According to rev-vdW-DF2, stannous bromide (SnBr2) in P-3m1 has a unit cell volume (3 atoms) of 102.0 Å³.

At the r²SCAN level, Mn3CoNiB5 in Cmcm shows a unit cell volume of 329.2 Å³ and a number of formula units Z of 4.